Simulation summary

CdPt₅ [P4/mmm, tetragonal]
functional: DFT (PBEsol)
conventional cell volume (Z = 1): 93.16 Å³

Pd3Cu [Fm-3m]
functional: DFT (PBE)
conventional cell volume: 235.4 Å³
number of formula units Z: 4